First-principles data

K2LiIrO6 (Fm-3m) by r²SCAN => cell volume V 508.8 Å³, number of atoms in the cell 40